monoclinic NaCd2AlSe3S in Cm, #8 by r2SCAN+D4 → mean electronic relative permittivity 5.113, long-wavelength refractive index (mean over directions) 2.261
RbCsPtC2 in P3m1 by DFT (PBEsol) (remark: doubtful) → mean electronic relative permittivity 7.921, long-wavelength refractive index (mean over directions) 2.814
orthorhombic ordered In0.25Ga0.75P in Pmm2, #25 by r2SCAN+D4 → mean electronic relative permittivity 9.450, long-wavelength refractive index (mean over directions) 3.074
monoclinic InSbF6 in C2/m, #12, +2.25% [100]/[010] shear strain by DFT (PBEsol) → mean electronic relative permittivity 2.787, long-wavelength refractive index (mean over directions) 1.669